Fe$_{3}$ScSi$_{2}$ (#191) by r²SCAN -> conventional cell volume 80.58 Å³, number of atoms in the cell 6, volume per atom 13.43 Å³
cementite-type Pd$_{3}$Si by GGA-PBE -> unit cell volume 237.8 Å³, number of formula units Z 4, volume per atom 14.86 Å³